First-principles data

HSE06 predicts that Ba2Au2Sn [#71] (-1.5% isotropic strain within the (100) plane) has a density of states within about 0.2 eV of the Fermi level of 0.247 states/eV per atom, an energy relative to the unstrained cell of 2.981 meV/atom and a mean in-plane stress, positive in tension of -1.105 GPa.
r²SCAN+rVV10 gives FeCu4S4 [#121] (pressure: 4.5 GPa) a density of states within about 0.2 eV of the Fermi level of 0.290 states/eV per atom, a spin polarisation near the Fermi level of 96.38 % and a largest spin moment on one atom of 3.194 μB.
optB88-vdW gives HfZrS3Te [#156] (+1.5% isotropic strain within the (0001) plane) a density of states within about 0.2 eV of the Fermi level of 0.210 states/eV per atom, an energy relative to the unstrained cell of 4.410 meV/atom and a mean in-plane stress, positive in tension of 1.940 GPa.
LDA gives A15 V3Au [Pm-3n] (+2% uniaxial strain along [110], other dimensions held) a density of states within about 0.2 eV of the Fermi level of 1.826 states/eV per atom.
r²SCAN gives Pt2NiAl3 [#123] a density of states within about 0.2 eV of the Fermi level of 0.337 states/eV per atom.
r²SCAN predicts that CuRh2Zn [#119] (fixed IrRh2Zn cell) has a density of states within about 0.2 eV of the Fermi level of 0.712 states/eV per atom, a mean Fermi velocity of 2.608 10⁵ m/s, a spin polarisation near the Fermi level of -25.75 %, a largest spin moment on one atom of 0.577 μB, a Drude plasma energy (along c) of 2.896 eV and a resistivity times mean free path, ρλ (mean over directions) of 15.78 10⁻¹⁶ Ω m².
TM predicts that HfTaW4 [#65] has a density of states within about 0.2 eV of the Fermi level of 0.646 states/eV per atom.
HISS gives Ru2Ge [#189] a density of states within about 0.2 eV of the Fermi level of 0.251 states/eV per atom.
r²SCAN gives Ta2HfSiC4 [P3m1] a density of states within about 0.2 eV of the Fermi level of 0.329 states/eV per atom.
rSCAN predicts that L12 Cu3Al has a density of states within about 0.2 eV of the Fermi level of 0.283 states/eV per atom and a mean Fermi velocity of 11.11 10⁵ m/s.
r²SCAN+SOC predicts that Ti3HfCN3 [#123] (under uniaxial strain of +1.5% in the [110] direction) has a density of states within about 0.2 eV of the Fermi level of 0.384 states/eV per atom.
HSEsol predicts that Zr3Te [#223] has a density of states within about 0.2 eV of the Fermi level of 0.914 states/eV per atom.
HSE06 predicts that Sc4C2SbAs [#187] has a density of states within about 0.2 eV of the Fermi level of 0.228 states/eV per atom.
mBEEF predicts that Y4ScSb5 [I4/m] has a density of states within about 0.2 eV of the Fermi level of 0.124 states/eV per atom.
r²SCAN predicts that Zr4PtGa [#97] has a density of states within about 0.2 eV of the Fermi level of 0.985 states/eV per atom.
LDA predicts that Y2AgCd [#123] (+3.6% isotropic strain within the (001) plane) has a density of states within about 0.2 eV of the Fermi level of 0.978 states/eV per atom and a mean Fermi velocity of 3.003 10⁵ m/s.
HSEsol gives Ti3MoAl2 [#164] (under uniaxial strain of +1.5% in the [0001] direction) (remark: doubtful: the average over energy may be far from the value at the Fermi level itself, and can even change the other way) a density of states within about 0.2 eV of the Fermi level of 0.218 states/eV per atom.
PBEsol predicts that HfTi4Mn [C2/m] (-3.6% biaxial strain in the (001) plane, other dimensions held) has a density of states within about 0.2 eV of the Fermi level of 0.845 states/eV per atom, an energy relative to the unstrained cell of 45.36 meV/atom and a mean in-plane stress, positive in tension of -13.43 GPa.
LDA gives Y3CoAl3Si2 [#189] (applied [0001]–[1-100] shear of +3%) a density of states within about 0.2 eV of the Fermi level of 0.290 states/eV per atom.
WC predicts that GaAl4P4Bi [R3m] has a density of states within about 0.2 eV of the Fermi level of 0.091 states/eV per atom.
HSEsol gives SrCdZn2In [#44] a density of states within about 0.2 eV of the Fermi level of 0.364 states/eV per atom.
LDA predicts that RhIn4 [#123] has a density of states within about 0.2 eV of the Fermi level of 0.531 states/eV per atom.
PBEsol predicts that Hf2VSn [#123] has a density of states within about 0.2 eV of the Fermi level of 0.882 states/eV per atom and a mean Fermi velocity of 2.901 10⁵ m/s.
rSCAN gives Nb3Se2Te4 [#187] a density of states within about 0.2 eV of the Fermi level of 1.002 states/eV per atom.